crystal  symmetry  system  theory  remark  Seebeck coefficient at 600 K and a carrier concentration of 1e+18 cm⁻³ [μV K⁻¹]  Seebeck coefficient at 600 K and a carrier concentration of 1e+19 cm⁻³ [μV K⁻¹]  Seebeck coefficient at 600 K and a carrier concentration of 1e+20 cm⁻³ [μV K⁻¹]  Seebeck coefficient at 600 K and a carrier concentration of 1e+21 cm⁻³ [μV K⁻¹]
trigonal thallium aluminum molybdate  P3̄m1  electrons in the conduction band  r2SCAN + spin-orbit coupling  -  -822  -624  -426  -226
keutschite (AgCu₂AsS₄)  -  electrons in the conduction band  r2SCAN + spin-orbit coupling  The undoped crystal's own electrons and holes change the coefficient by 10 μV/K or more up to 10¹⁸ per cm³ at 600 K and up to 10¹⁹ at 900 K, and the second set's often at heavier doping and lower temperature too. Those values hang on the gap, and on giving electrons and holes the same relaxation time. r2SCAN usually makes a gap too narrow. HSE06 gives these bands a gap of 1.21 eV  -306  -321  -186  -82